Calculated properties

[r²SCAN+rVV10 with HSE06 band edges] vertical SnSe2/MoSi2N4 heterostructure of monolayers (remark: this method failed a lab check: barrier for holes): barrier height for holes going from MoSi2N4 to SnSe2 = 0.506 eV
[r²SCAN+rVV10 with HSE06 band edges] vertical MoSeTe/W0.5Mo0.5S2 heterostructure of monolayers (remark: this method failed a lab check: barrier for holes): barrier height for holes going from W0.5Mo0.5S2 to MoSeTe = -1.01 eV
[r²SCAN+rVV10 with HSE06 band edges] vertical LaOBr/W0.25Mo0.75Te2 heterostructure of monolayers (remark: this method failed a lab check: barrier for holes): barrier height for holes going from W0.25Mo0.75Te2 to LaOBr = 2.94 eV
[r²SCAN+rVV10 with HSE06 band edges] MoTe2 on Sb2Te3 (remark: this method failed a lab check: barrier for holes): barrier height for holes going from Sb2Te3 to MoTe2 = -0.0759 eV
[r²SCAN+rVV10 with HSE06 band edges] vertical MoSSe/WSSe heterostructure of monolayers (remark: this method failed a lab check: barrier for holes): barrier height for holes going from WSSe to MoSSe = 0.353 eV
[r²SCAN+rVV10 with HSE06 band edges] PbO on Sb2Te3 (remark: this method failed a lab check: barrier for holes): barrier height for holes going from Sb2Te3 to PbO = 0.399 eV
[r²SCAN+rVV10 with HSE06 band edges] Sb2Te2Se on CdI2 (remark: this method failed a lab check: barrier for holes): barrier height for holes going from CdI2 to Sb2Te2Se = -1.48 eV
[r²SCAN+rVV10 with HSE06 band edges] MoTeSe on WSe2 (remark: this method failed a lab check: barrier for holes): barrier height for holes going from WSe2 to MoTeSe = 0.500 eV
[r²SCAN+rVV10 with HSE06 band edges] vertical Cu2WS4/InSe heterostructure of monolayers (remark: this method failed a lab check: barrier for holes): barrier height for holes going from InSe to Cu2WS4 = -0.124 eV
[r²SCAN+rVV10 with HSE06 band edges] vertical InOCl/SnS heterostructure of monolayers (remark: this method failed a lab check: barrier for holes): barrier height for holes going from SnS to InOCl = 3.57 eV
[r²SCAN+rVV10 with HSE06 band edges] vertical Ca(OH)2/ZrSSe heterostructure of monolayers (remark: this method failed a lab check: barrier for holes): barrier height for holes going from ZrSSe to Ca(OH)2 = -0.145 eV
[r²SCAN+rVV10 with HSE06 band edges] Mo0.5W0.5Te2 on In2Se3-oct (remark: unreliable, as it has next to no gap; this method failed a lab check: barrier for holes): barrier height for holes going from In2Se3-oct to Mo0.5W0.5Te2 = -1.70 eV
[r²SCAN+rVV10 with HSE06 band edges] WSeTe on PtTe2 (remark: this method failed a lab check: barrier for holes): barrier height for holes going from PtTe2 to WSeTe = 0.202 eV
[r²SCAN+rVV10 with HSE06 band edges] vertical ZrSe2/WTe2 heterostructure of monolayers (remark: unreliable, as it has next to no gap; this method failed a lab check: barrier for holes): barrier height for holes going from WTe2 to ZrSe2 = 1.104 eV
[r²SCAN+rVV10 with HSE06 band edges] vertical WSeS/WS2 heterostructure of monolayers (remark: this method failed a lab check: barrier for holes): barrier height for holes going from WS2 to WSeS = 0.0522 eV
[r²SCAN+rVV10 with HSE06 band edges] PbBi2Te4 on SnSe2 (remark: this method failed a lab check: barrier for holes): barrier height for holes going from SnSe2 to PbBi2Te4 = -0.806 eV